Calculated properties

Compound & Space group & Theory & Result \\
\hline
Hf8Al & I4/mmm & DFT (r2SCAN) & cell volume (Z = 2) 387.2 Å³; volume per atom 21.51 Å³ \\
barium aluminum oxide & #82 & DFT (r2SCAN) & volume of the unit cell 223.4 Å³; number of atoms in the cell 14 \\